| crystal | symmetry | method | anisotropic Eliashberg T_c (r2SCAN) [K] |
|---|---|---|---|
| cubic In₂Cu | Fm-3m, #225 | anisotropic Eliashberg theory in r²SCAN | 0.0 |
| rhombohedral CdCuRa₂ | R3m, #160 | anisotropic Eliashberg theory in r²SCAN | 0.0 |
| cubic Pb₄MgLi₃ | Im-3m, #229 | anisotropic Eliashberg theory in r²SCAN | 3.3 |
| cubic ThPo | Pm-3m, #221 | anisotropic Eliashberg theory in r²SCAN | 0.0 |
| PtPb | P63/mmc | anisotropic Eliashberg theory in r²SCAN | 2.9 |
| rhombohedral MgLi₂B₂ | R-3m, #166 | anisotropic Eliashberg theory in r²SCAN | 36.8 |